r²SCAN+rVV10 gives triclinic C11H11NO3S [P-1] a main component V_zz of the EFG tensor at N of -7.72 ×10²¹ V/m², a N quadrupolar asymmetry parameter η_Q of 0.06, a modulus of the nitrogen nuclear quadrupole coupling e²Qq/h of 3.81 MHz, a maximum nitrogen nuclear quadrupole resonance (NQR) frequency of 2.91 MHz, a main component V_zz of the EFG tensor at S of -18.4 ×10²¹ V/m² and a S quadrupolar asymmetry parameter η_Q of 0.93.

r2SCAN gives rhombohedral Ag8OF6 [R-3] a main component V_zz of the EFG tensor at O of 7.62 ×10²¹ V/m², an O quadrupolar asymmetry parameter η_Q of 0.00, a modulus of the oxygen nuclear quadrupole coupling e²Qq/h of 4.71 MHz, a maximum oxygen nuclear quadrupole resonance (NQR) frequency of 1.41 MHz, a main component V_zz of the EFG tensor at F of 6.15 ×10²¹ V/m² and a F quadrupolar asymmetry parameter η_Q of 0.61.

r2SCAN gives orthorhombic MgAgAu [Imm2] a main component V_zz of the EFG tensor at Mg of 0.28 ×10²¹ V/m², a modulus of the magnesium nuclear quadrupole coupling e²Qq/h of 1.35 MHz, a maximum magnesium nuclear quadrupole resonance (NQR) frequency of 0.401 MHz, a main component V_zz of the EFG tensor at Ag of -3.32 ×10²¹ V/m² and an Ag quadrupolar asymmetry parameter η_Q of 0.21.

r2SCAN predicts that orthorhombic Ca3LaIn2 [Pmc21] has a main component V_zz of the EFG tensor at La of 7.02 ×10²¹ V/m², a La quadrupolar asymmetry parameter η_Q of 0.02, a modulus of the lanthanum nuclear quadrupole coupling e²Qq/h of 34.9 MHz and a maximum lanthanum nuclear quadrupole resonance (NQR) frequency of 7.49 MHz.

r²SCAN+U gives rhombohedral AlCrV2O6 [R3] a main component V_zz of the EFG tensor at Al of 0.37 ×10²¹ V/m², an Al quadrupolar asymmetry parameter η_Q of 0.00, a modulus of the aluminum nuclear quadrupole coupling e²Qq/h of 1.32 MHz, a maximum aluminum nuclear quadrupole resonance (NQR) frequency of 0.397 MHz, a main component V_zz of the EFG tensor at Cr of -0.29 ×10²¹ V/m² and a Cr quadrupolar asymmetry parameter η_Q of 0.00.

r²SCAN+rVV10 predicts that trigonal Ta3SI7 [P3m1] has a main component V_zz of the EFG tensor at Ta of -21.8 ×10²¹ V/m², a Ta quadrupolar asymmetry parameter η_Q of 0.03, a modulus of the tantalum nuclear quadrupole coupling e²Qq/h of 1674 MHz, a maximum tantalum nuclear quadrupole resonance (NQR) frequency of 359 MHz, a main component V_zz of the EFG tensor at S of -1.77 ×10²¹ V/m² and a S quadrupolar asymmetry parameter η_Q of 0.00.

r2SCAN predicts that tetragonal Sr2RhPtN [P4/mmm] has a main component V_zz of the EFG tensor at N of -4.71 ×10²¹ V/m², a N quadrupolar asymmetry parameter η_Q of 0.00, a modulus of the nitrogen nuclear quadrupole coupling e²Qq/h of 2.33 MHz and a maximum nitrogen nuclear quadrupole resonance (NQR) frequency of 1.75 MHz.

r2SCAN gives K2Be3SiAs4 [C222] a main component V_zz of the EFG tensor at K of -0.99 ×10²¹ V/m², a K quadrupolar asymmetry parameter η_Q of 0.05, a modulus of the potassium nuclear quadrupole coupling e²Qq/h of 1.45 MHz, a maximum potassium nuclear quadrupole resonance (NQR) frequency of 0.725 MHz, a main component V_zz of the EFG tensor at Si of -0.56 ×10²¹ V/m² and a Si quadrupolar asymmetry parameter η_Q of 0.00.

r2SCAN gives hexagonal Sc3Ir2CuAl3 [P-62m] a main component V_zz of the EFG tensor at Sc of 2.84 ×10²¹ V/m², a Sc quadrupolar asymmetry parameter η_Q of 0.61, a modulus of the scandium nuclear quadrupole coupling e²Qq/h of 15.1 MHz, a maximum scandium nuclear quadrupole resonance (NQR) frequency of 3.12 MHz, a main component V_zz of the EFG tensor at Al of 1.04 ×10²¹ V/m² and an Al quadrupolar asymmetry parameter η_Q of 0.17.

r2SCAN predicts that Ag7Se3F [Cm] has a main component V_zz of the EFG tensor at F of 4.19 ×10²¹ V/m² and a F quadrupolar asymmetry parameter η_Q of 0.56.

r2SCAN predicts that BaIr3Zn2 [P6/mmm] has a main component V_zz of the EFG tensor at Ba of 0.83 ×10²¹ V/m², a Ba quadrupolar asymmetry parameter η_Q of 0.00, a modulus of the barium nuclear quadrupole coupling e²Qq/h of 4.74 MHz, a maximum barium nuclear quadrupole resonance (NQR) frequency of 2.37 MHz, a main component V_zz of the EFG tensor at Zn of -9.59 ×10²¹ V/m² and a Zn quadrupolar asymmetry parameter η_Q of 0.00.

r²SCAN+rVV10 predicts that monoclinic AgUCl6 [C2/m] has a main component V_zz of the EFG tensor at Ag of 3.88 ×10²¹ V/m² and an Ag quadrupolar asymmetry parameter η_Q of 0.42.

r²SCAN+rVV10 predicts that monoclinic Rb2Ba3I8 [C2/m] has a main component V_zz of the EFG tensor at Rb of -1.06 ×10²¹ V/m², a Rb quadrupolar asymmetry parameter η_Q of 0.57, a modulus of the rubidium nuclear quadrupole coupling e²Qq/h of 3.41 MHz and a maximum rubidium nuclear quadrupole resonance (NQR) frequency of 1.79 MHz.

r²SCAN+rVV10 predicts that KPbRhBr6 [P-31c] has a main component V_zz of the EFG tensor at K of -0.072 ×10²¹ V/m², a K quadrupolar asymmetry parameter η_Q of 0.00, a modulus of the potassium nuclear quadrupole coupling e²Qq/h of 0.105 MHz, a maximum potassium nuclear quadrupole resonance (NQR) frequency of 0.052 MHz, a main component V_zz of the EFG tensor at Pb of 12.5 ×10²¹ V/m² and a Pb quadrupolar asymmetry parameter η_Q of 0.00.

r2SCAN gives monoclinic SrGeN2 [P21/c] a main component V_zz of the EFG tensor at Sr of -7.31 ×10²¹ V/m², a Sr quadrupolar asymmetry parameter η_Q of 0.70, a modulus of the strontium nuclear quadrupole coupling e²Qq/h of 53.9 MHz, a maximum strontium nuclear quadrupole resonance (NQR) frequency of 8.62 MHz, a main component V_zz of the EFG tensor at Ge of 5.45 ×10²¹ V/m² and a Ge quadrupolar asymmetry parameter η_Q of 0.53.

r²SCAN+rVV10 gives monoclinic Cs4PdP2Se8 [P21/c] a main component V_zz of the EFG tensor at P of 2.10 ×10²¹ V/m² and a P quadrupolar asymmetry parameter η_Q of 0.85.

r2SCAN gives tetragonal Mn6Ga2N [P4/mmm] a main component V_zz of the EFG tensor at Ga of 0.98 ×10²¹ V/m², a Ga quadrupolar asymmetry parameter η_Q of 0.00, a modulus of the gallium nuclear quadrupole coupling e²Qq/h of 4.03 MHz, a maximum gallium nuclear quadrupole resonance (NQR) frequency of 2.02 MHz, a main component V_zz of the EFG tensor at N of -0.35 ×10²¹ V/m² and a N quadrupolar asymmetry parameter η_Q of 0.00.

r2SCAN predicts that monoclinic Na2Zn2O3 [P21/c] has a main component V_zz of the EFG tensor at Na of 1.96 ×10²¹ V/m², a Na quadrupolar asymmetry parameter η_Q of 0.30, a modulus of the sodium nuclear quadrupole coupling e²Qq/h of 4.93 MHz, a maximum sodium nuclear quadrupole resonance (NQR) frequency of 2.50 MHz, a main component V_zz of the EFG tensor at Zn of 5.27 ×10²¹ V/m² and a Zn quadrupolar asymmetry parameter η_Q of 0.39.

r2SCAN gives monoclinic Y2V4Si3C3 [C2/c] a main component V_zz of the EFG tensor at Y of -2.18 ×10²¹ V/m² and an Y quadrupolar asymmetry parameter η_Q of 0.80.

r²SCAN+rVV10 predicts that triclinic ScPSe3S [P-1] has a main component V_zz of the EFG tensor at S of 17.1 ×10²¹ V/m², a S quadrupolar asymmetry parameter η_Q of 0.20, a modulus of the sulfur nuclear quadrupole coupling e²Qq/h of 28.6 MHz and a maximum sulfur nuclear quadrupole resonance (NQR) frequency of 14.4 MHz.

r2SCAN gives hexagonal K2SiF6 [P63mc] a main component V_zz of the EFG tensor at Si of 0.104 ×10²¹ V/m² and a Si quadrupolar asymmetry parameter η_Q of 0.00.

r²SCAN+rVV10 predicts that monoclinic CsSbCl4 [C2/m] has a main component V_zz of the EFG tensor at Cs of 3.63 ×10²¹ V/m², a Cs quadrupolar asymmetry parameter η_Q of 0.34, a modulus of the cesium nuclear quadrupole coupling e²Qq/h of 0.301 MHz, a maximum cesium nuclear quadrupole resonance (NQR) frequency of 0.064 MHz, a main component V_zz of the EFG tensor at Sb of -14.1 ×10²¹ V/m² and a Sb quadrupolar asymmetry parameter η_Q of 0.06.

r²SCAN+U gives monoclinic Pu(OH)2Cl [P21/m] a main component V_zz of the EFG tensor at Cl of 2.32 ×10²¹ V/m², a Cl quadrupolar asymmetry parameter η_Q of 0.77, a modulus of the chlorine nuclear quadrupole coupling e²Qq/h of 4.59 MHz and a maximum chlorine nuclear quadrupole resonance (NQR) frequency of 2.51 MHz.

r2SCAN gives tetragonal Sr5MgAg2 [I4/mcm] a main component V_zz of the EFG tensor at Mg of -0.38 ×10²¹ V/m², a Mg quadrupolar asymmetry parameter η_Q of 0.00, a modulus of the magnesium nuclear quadrupole coupling e²Qq/h of 1.81 MHz, a maximum magnesium nuclear quadrupole resonance (NQR) frequency of 0.544 MHz, a main component V_zz of the EFG tensor at Ag of -3.96 ×10²¹ V/m² and an Ag quadrupolar asymmetry parameter η_Q of 0.46.